Simulation summary

Compound & Symmetry & Method & Result \\
\hline
MgSiS3 & No. 148 & r2SCAN+D3(BJ) & unit cell volume (hexagonal axes, Z = 6) 525.7 Å³ \\
W3Ni & No. 221 & PBEsol & unit-cell volume 57.69 Å³; number of atoms in the cell 4; volume per atom 14.42 Å³ \\
MgZn4Al6TiO16 & No. 166 & r²SCAN & conventional cell volume (hexagonal axes) 817.3 Å³; number of formula units Z 3 \\
Ag2HgSnS2Te2 & No. 42 & PBEsol & volume of the conventional unit cell (32 atoms) 901.3 Å³ \\
Al2AsP & Pmc21 & GFN1-xTB (tight binding) & volume of the unit cell (8 atoms) 171.5 Å³ \\
CaHfTiPt2 & I-4m2 & PBEsol & unit cell volume (Z = 2) 210.1 Å³ \\
Al & - & PBEsol & unit-cell volume (4 atoms) 64.73 Å³ \\
Cu3TiCl2F6 & No. 12 & r2SCAN+U & unit cell volume 391.7 Å³; number of atoms in the cell 24 \\